- LiMn₂ZrSe₆ in P3̄m1: r2SCAN+rVV10 hull distance 42 meV atom⁻¹, cohesive energy per atom 4.13 eV per atom, D(EF) 0.22 per eV per atom, bare electronic specific heat coefficient γ 5.2 mJ/(mol K²), volumetric mass density 5.28 g/cc
- Sc3Pd2Zn7 in R-3m: r²SCAN hull distance 54 meV atom⁻¹, cohesive energy per atom 3.01 eV per atom, D(EF) 0.63 per eV per atom, bare electronic specific heat coefficient γ 17.6 mJ/(mol K²), volumetric mass density 6.85 g/cc
- Hf₄Fe₇Ge₆ in Im3̄m: r²SCAN hull distance 71 meV atom⁻¹, cohesive energy per atom 5.13 eV per atom, D(EF) 0.45 per eV per atom, bare electronic specific heat coefficient γ 18.2 mJ/(mol K²), volumetric mass density 10.27 g/cc, ΔEf with SOC -0.341 eV per atom
- HfTaP in Pnma: r²SCAN hull distance 0.0 meV atom⁻¹, cohesive energy per atom 6.96 eV per atom, D(EF) 0.45 per eV per atom, bare electronic specific heat coefficient γ 3.21 mJ/(mol K²), volumetric mass density 13.01 g/cc, ΔEf with SOC -1.071 eV per atom
- Y₂Ni₂Pt₅Al in P4/mbm: r²SCAN hull distance 47 meV atom⁻¹, cohesive energy per atom 5.88 eV per atom, D(EF) 0.58 per eV per atom, bare electronic specific heat coefficient γ 13.7 mJ/(mol K²), volumetric mass density 13.23 g/cc, ΔEf with SOC -0.903 eV per atom
- La2Pt4AlGe3 in P-4m2: r²SCAN hull distance 19 meV atom⁻¹, cohesive energy per atom 5.67 eV per atom, D(EF) 0.52 per eV per atom, bare electronic specific heat coefficient γ 12.4 mJ/(mol K²), volumetric mass density 11.14 g/cc, ΔEf with SOC -1.071 eV per atom
- PtTe₂ in Cmcm: r2SCAN+rVV10 hull distance 69 meV atom⁻¹, cohesive energy per atom 4.07 eV per atom, D(EF) 0.33 per eV per atom, bare electronic specific heat coefficient γ 2.31 mJ/(mol K²), volumetric mass density 10.07 g/cc, ΔEf with SOC -0.329 eV per atom; vs measured: PtTe2 (P-3m1): formation enthalpy = -14 kcal/mol (298 K); PtTe2 (moncheite, P-3m1): density = 10.16 g/cm³
- CrMnIr₂ in Pmm2: r²SCAN hull distance 42 meV atom⁻¹, cohesive energy per atom 5.57 eV per atom, D(EF) 0.58 per eV per atom, bare electronic specific heat coefficient γ 5.44 mJ/(mol K²), volumetric mass density 14.94 g/cc, ΔEf with SOC -0.327 eV per atom
- Ti₂Rh₉Sn in P4/mmm: r²SCAN hull distance 0.0 meV atom⁻¹, cohesive energy per atom 5.68 eV per atom, D(EF) 0.78 per eV per atom, bare electronic specific heat coefficient γ 22.0 mJ/(mol K²), volumetric mass density 11.01 g/cc, ΔEf with SOC -0.544 eV per atom
- Sc₁₂Ni₆Zn in Im3̄: r²SCAN hull distance 37 meV atom⁻¹, cohesive energy per atom 4.41 eV per atom, D(EF) 0.93 per eV per atom, bare electronic specific heat coefficient γ 41.6 mJ/(mol K²), volumetric mass density 4.43 g/cc
- Mg₈Cu₂Zn in Immm: r²SCAN hull distance 66 meV atom⁻¹, cohesive energy per atom 2.10 eV per atom, D(EF) 0.26 per eV per atom, bare electronic specific heat coefficient γ 6.8 mJ/(mol K²), volumetric mass density 3.09 g/cc
- YBiRuO₆ in P3̄1c: r²SCAN hull distance 112 meV atom⁻¹, cohesive energy per atom 5.10 eV per atom, D(EF) 0.23 per eV per atom, bare electronic specific heat coefficient γ 4.86 mJ/(mol K²), volumetric mass density 6.82 g/cc, ΔEf with SOC -1.734 eV per atom
- BaSrZnIn in F4̄3m: r²SCAN hull distance 58 meV atom⁻¹, cohesive energy per atom 2.27 eV per atom, D(EF) 0.90 per eV per atom, bare electronic specific heat coefficient γ 8.48 mJ/(mol K²), volumetric mass density 4.90 g/cc
- TiFeSi₂ in Pbam: r²SCAN hull distance 0.0 meV atom⁻¹, cohesive energy per atom 5.24 eV per atom, D(EF) 0.47 per eV per atom, bare electronic specific heat coefficient γ 4.44 mJ/(mol K²), volumetric mass density 5.19 g/cc
- MgNiCuGa in F-43m: r²SCAN hull distance 84 meV atom⁻¹, cohesive energy per atom 3.49 eV per atom, D(EF) 0.36 per eV per atom, bare electronic specific heat coefficient γ 3.40 mJ/(mol K²), volumetric mass density 6.86 g/cc
- Pd5InAl4 in P4/mmm: r²SCAN hull distance 25 meV atom⁻¹, cohesive energy per atom 4.56 eV per atom, D(EF) 0.29 per eV per atom, bare electronic specific heat coefficient γ 6.9 mJ/(mol K²), volumetric mass density 8.44 g/cc